Calculated properties

| Formula | Symmetry | Case | Theory | Remark | Result |
|---|---|---|---|---|---|
| cubic Zn2Ti3O8 | - | - | DFT-r2SCAN | - | DOS effective mass m_d* of the conduction band 0.94 m₀; N_c at room temperature 2.3e+19 cm⁻³; ΔE to next CB 0.42 eV; hole effective mass m_p* 3.5 m₀; hole density-of-states effective mass 7.6 m₀; effective density of states at the valence band edge at room temperature 5.3e+20 cm⁻³ |
| HfSe5 | Cmcm | - | r2SCAN+D4 | - | magnetic moment per atom 0.00 μ_B/atom |
| ordered Hf0.5Ti0.5I3 | C2/m | - | r2SCAN+U+rVV10 | - | calculated minimum vertical gap between the valence and conduction bands 1.33 eV; bandgap calculated with spin–orbit coupling (SOC) 1.31 eV |
| Na2CaPaS4 | P2/m | - | DFT-r2SCAN | - | abs(m_spin) on Pa (SOC) 0.84 μ_B |
| Zr6IrSb2 | P-62m | - | DFT-r2SCAN | - | DOS at the Fermi level (SOC included) 0.62 per eV per atom |
| SrLaMgTaO6 | F-43m | - | DFT-r2SCAN | - | electric field gradient (EFG) V_zz at strontium nuclei 0.00 ×10²¹ V/m²; electric field gradient (EFG) V_zz at lanthanum nuclei 0.00 ×10²¹ V/m²; electric field gradient (EFG) V_zz at magnesium nuclei 0.00 ×10²¹ V/m²; electric field gradient (EFG) V_zz at tantalum nuclei 0.00 ×10²¹ V/m²; electric field gradient (EFG) V_zz at oxygen nuclei 2.81 ×10²¹ V/m²; asymmetry parameter η of the O EFG tensor 0.46 |
| Ag2ZnSnTeS3 | Cm | electrons in the conduction band | r2SCAN with spin–orbit coupling | The undoped crystal's own electrons and holes change the coefficient by 10 μV/K or more up to 10¹⁸ per cm³ at 600 K and up to 10¹⁹ at 900 K, and the second set's often at heavier doping and lower temperature too. Those values hang on the gap, and on giving electrons and holes the same relaxation time. r2SCAN usually makes a gap too narrow. HSE06 gives these bands a gap of 0.89 eV | maximum power factor per unit relaxation time (PF/τ) for Seebeck magnitudes ≥ 100 μV/K at room temperature 1.3 ×10¹⁰ W/(m K² s); maximum power factor per unit relaxation time (PF/τ) for Seebeck magnitudes ≥ 100 μV/K at 600 K 3.9 ×10¹⁰ W/(m K² s); maximum power factor per unit relaxation time (PF/τ) for Seebeck magnitudes ≥ 100 μV/K at 900 K 18 ×10¹⁰ W/(m K² s) |
| K3TeF | Pm-3m | - | r2SCAN+rVV10 | - | energy separation between the two highest valence bands 0.00 eV |
| PrFeGe3 | I4mm | V_Pr⁰ center, Pr-rich | DFT-r2SCAN | - | energy of formation 4.21 eV |
| KZnCrTe3 | P2_1/m | - | r2SCAN+rVV10 | - | abs(m_spin) on Cr (SOC) 3.22 μ_B; total spin moment (SOC included) 3.01 μB per formula unit |
| β-Al0.25In0.25Ga1.5O3/β-(AlxIn1−x)2O3 (x = 0.75) heterojunction, pseudomorphic on β-Al0.25In0.25Ga1.5O3(−201) | - | - | a dielectric-dependent hybrid with spin–orbit coupling | - | conduction band offset ΔE_c (positive if lower in β-Al0.25In0.25Ga1.5O3) 0.912 eV; calculated E_g(β-Al0.25In0.25Ga1.5O3) 4.95 eV; calculated E_g(β-Al1.5In0.5O3) 6.08 eV |
| C6H12N2O5S | P-1 | - | r2SCAN+rVV10 | - | elastic constant C45 -2.6 GPa; elastic constant C46 0.2 GPa; elastic constant C56 1.3 GPa |
| CaVP2O7 | P-1 | - | r2SCAN+U | - | magnetic moment per atom 0.00 μ_B/atom |
| Fe5Al3 | Cmmm | - | DFT (LDA) | - | E_f -0.34 eV/atom |
| LaAg2Au4 | I4/mmm | - | DFT-r2SCAN | - | bandgap calculated with spin–orbit coupling (SOC) 0.00 eV |
| V6O13 | C2/m | - | PBE, Reuss's bound, as under hydrostatic pressure | - | compression modulus 153 GPa |
| YAgMgTe3 | P2_1/m | - | r2SCAN+rVV10 | - | first-order pressure coefficient of the electronic gap -46.0 meV/GPa; calculated volume deformation potential of the band gap a_V 2.14 eV; calculated change in the smallest direct energy gap per unit volumetric strain 2.35 eV; B 46.6 GPa |
| CsHgInCl6 | P312 | - | TASK | - | conduction-band effective mass 1.81 m₀ |
| Sc4CoSe | Pnma | - | DFT-r2SCAN | - | NN Sc–Co separation 2.59 Å; NN Sc–Se separation 2.84 Å |
| CsCoPO4 | P21/c | - | r2SCAN+U | - | opposite-spin valence band edge below the VBM 0.03 eV; energy of the other spin channel's band edge above the conduction band minimum 0.06 eV |
| ScVO4 | P2/c | - | DFT-r2SCAN | - | c_V(298 K) 0.680 kJ/(kg K) |
| AlAs1−xPx (x = 0.0625)/In0.3125Ga0.6875As0.125P0.875 heterojunction, pseudomorphic on GaAs(001) | - | - | HSE06 with spin–orbit coupling | - | conduction band offset ΔE_c (positive if lower in AlAs0.9375P0.0625) 0.086 eV; valence band offset ΔE_v (positive if lower in In0.3125Ga0.6875As0.125P0.875) -0.230 eV; calculated E_g(AlAs0.9375P0.0625) 1.987 eV; calculated E_g(In0.3125Ga0.6875As0.125P0.875) 1.842 eV |
| BaY2Si3O10 | P2_1/m | mobile holes (h⁺) | r2SCAN with spin–orbit coupling | The holes are so heavy that they may hop rather than move in bands, which the calculation assumes | Seebeck coefficient S at room temperature and doping concentration 1e+18 cm⁻³ 721 μV/K; Seebeck coefficient S at room temperature and doping concentration 1e+19 cm⁻³ 523 μV/K; Seebeck coefficient S at room temperature and doping concentration 1e+20 cm⁻³ 325 μV/K; Seebeck coefficient S at room temperature and doping concentration 1e+21 cm⁻³ 130 μV/K |
| Zn2SnSiAs2P2 | P1 | - | DFT-HSE06 | - | calculated VBM–CBM gap 1.82 eV |